MACE-MPA-0 (machine-learned potential) predicts that MgY3C in Pm-3m has a unit-cell volume of 122.6 Å³ and a number of formula units Z of 1.
PBEsol predicts that KLaO2 in R-3m has a unit-cell volume (hexagonal axes, 12 atoms) of 218.5 Å³.
PET-MAD-S 1.6 (machine-learned potential) gives Ba4Nb2O9 in P63/m a unit-cell volume (Z = 2) of 531.4 Å³.
PBE predicts that L12 Pt3Ag has a unit-cell volume (4 atoms) of 63.71 Å³.
r2SCAN+rVV10 gives PmP2O6Br in P21/c a unit-cell volume (Z = 4) of 639.6 Å³ and a volume per atom of 15.99 Å³.
OFR2 predicts that HfBi2 in P4/nmm has a unit-cell volume (Z = 2) of 157.7 Å³.
PBEsol predicts that CaP2N4 in Cc has a unit-cell volume (Z = 4) of 324.4 Å³.
Stillinger-Weber (force field) predicts that ordered Cd0.8Zn0.2Se in Cm has a unit-cell volume (20 atoms) of 532.6 Å³.